At the r2SCAN + SOC level, AlGeSe [R-3m] (remark: The undoped crystal's own electrons and holes change the coefficient by 10 μV/K or more up to 10¹⁸ per cm³ at 900 K, and the second set's often at heavier doping and lower temperature too. Those values hang on the gap, and on giving electrons and holes the same relaxation time. r2SCAN usually makes a gap too narrow. HSE06 gives these bands a gap of 1.27 eV) shows an intrinsic a-axis conductivity normalised by the relaxation time τ at 600 K of 0.00064 ×10¹⁸ per Ω m s, an intrinsic a-axis conductivity normalised by the relaxation time τ at 900 K of 0.028 ×10¹⁸ per Ω m s, an intrinsic c-axis conductivity normalised by the relaxation time τ at 600 K of 0.00014 ×10¹⁸ per Ω m s and an intrinsic c-axis conductivity normalised by the relaxation time τ at 900 K of 0.0066 ×10¹⁸ per Ω m s. At the r2SCAN + SOC level, AgGeSiP₃ [Cm] (remark: The undoped crystal's own electrons and holes change the coefficient by 10 μV/K or more up to 10²⁰ per cm³ at 300 K, up to 10²⁰ at 600 K and up to 10²⁰ at 900 K, and the second set's often at heavier doping and lower temperature too. Those values, of which some even have their sign reversed, hang on the overlap, and on giving electrons and holes the same relaxation time. r2SCAN can close a real gap. HSE06 gives these bands a gap of 0.31 eV) shows a conductivity-to-relaxation-time ratio (undoped, most conductive direction, 300 K) of 11 ×10¹⁸ per Ω m s, a conductivity-to-relaxation-time ratio (undoped, most conductive direction, 600 K) of 22 ×10¹⁸ per Ω m s, a conductivity-to-relaxation-time ratio (undoped, most conductive direction, 900 K) of 38 ×10¹⁸ per Ω m s, an undoped electrical conductivity over relaxation time along the second principal axis at room temperature of 2.8 ×10¹⁸ per Ω m s, an undoped electrical conductivity over relaxation time along the second principal axis at 600 K of 4.3 ×10¹⁸ per Ω m s and an undoped electrical conductivity over relaxation time along the second principal axis at 900 K of 5.9 ×10¹⁸ per Ω m s. At the r2SCAN + SOC level, SrBiO₃ [C2/m] (remark: The undoped crystal's own electrons and holes change the coefficient by 10 μV/K or more up to 10¹⁸ per cm³ at 600 K and up to 10¹⁹ at 900 K, and the second set's often at heavier doping and lower temperature too. Those values, of which some even have their sign reversed, hang on the gap, and on giving electrons and holes the same relaxation time. r2SCAN usually makes a gap too narrow. HSE06 gives these bands a gap of 0.97 eV) shows a σ/τ at zero doping and T = 300 K of 7.6e-05 ×10¹⁸ per Ω m s, a σ/τ at zero doping and T = 600 K of 0.044 ×10¹⁸ per Ω m s and a σ/τ at zero doping and T = 900 K of 0.46 ×10¹⁸ per Ω m s. At the r2SCAN + SOC level, Ag₂SnTeSe₂ [Cmc2₁] (remark: The undoped crystal's own electrons and holes change the coefficient by 10 μV/K or more up to 10¹⁸ per cm³ at 300 K, up to 10¹⁹ at 600 K and up to 10²⁰ at 900 K, and the second set's often at heavier doping and lower temperature too. Those values, of which some even have their sign reversed, hang on the gap, and on giving electrons and holes the same relaxation time. r2SCAN usually makes a gap too narrow. HSE06 gives these bands a gap of 0.63 eV) shows an intrinsic a-axis conductivity normalised by the relaxation time τ at room temperature of 0.025 ×10¹⁸ per Ω m s, an intrinsic a-axis conductivity normalised by the relaxation time τ at 600 K of 0.35 ×10¹⁸ per Ω m s, an intrinsic a-axis conductivity normalised by the relaxation time τ at 900 K of 1.0 ×10¹⁸ per Ω m s, a σbb/τ at zero doping and T = 300 K of 0.031 ×10¹⁸ per Ω m s, a σbb/τ at zero doping and T = 600 K of 0.42 ×10¹⁸ per Ω m s and a σbb/τ at zero doping and T = 900 K of 1.2 ×10¹⁸ per Ω m s.